With r2SCAN, from the optical spectrum, we obtain for neodymium hexaboride [Pm-3m] a plasma energy of the free electrons of 5.92 eV.
With r2SCAN, from the optical spectrum, we obtain for La3Rh7Pd2 [R-3m] a plasma energy of the free electrons of 3.29 eV.
Calculations on rock-salt terbium monotelluride with r2SCAN, from the optical spectrum yield a plasma energy of the free electrons of 5.97 eV.
Calculations on Ir2 Ni2 Rh1 [C2/m] with r2SCAN+rVV10, from the optical spectrum yield a plasma energy of the free electrons of 4.61 eV.
Calculations on Au1 Sn1 Y2 [Amm2] with r2SCAN, from the optical spectrum yield a plasma energy of the free electrons of 2.84 eV.
Calculations on Al3 Au1 Hf2 [R-3m] with r2SCAN, from the optical spectrum yield a plasma energy of the free electrons of 3.53 eV.
Calculations on Er4 Ga1 Te3 [Cmmm] with r2SCAN, from the optical spectrum yield a plasma energy of the free electrons of 3.41 eV.
Calculations on Hg1 Pb1 Sb4 Ti10 [I422] with r2SCAN, from the optical spectrum yield a plasma energy of the free electrons of 1.96 eV.
With r2SCAN, from the optical spectrum, we obtain for N10 Sc7 Ta1 Ti2 [P-1] a plasma energy of the free electrons of 4.85 eV.